Calculated properties

Compound; Symmetry; Functional; Result
KCaSbCl₆; P312; r2SCAN+rVV10; "unit cell volume 275.9 Å³; number of atoms in the cell 9"
Ba₂LaMg₃; P6₃/mmc; r²SCAN; unit cell volume (12 atoms) 453.1 Å³
KCa₃N₁₂; P6/mmm; r²SCAN; cell volume (16 atoms) 215.2 Å³
Ca₂PtAl₃; P6₃/mmc; r²SCAN; "unit-cell volume 236.8 Å³; number of formula units Z 2"
Mg8Ge8As12P3N; C2; r2SCANh; "cell volume V 1464 Å³; number of atoms in the cell 64; volume per atom 22.87 Å³"
RuPd; R3̄m; LDA; volume of the unit cell (hexagonal axes, Z = 3) 81.59 Å³
TaSiAs; P4/nmm; r2SCAN+rVV10; "conventional cell volume 95.82 Å³; number of atoms in the cell 6"
NbWSi4; P4/mmm; PBEsol; unit cell volume (6 atoms) 83.25 Å³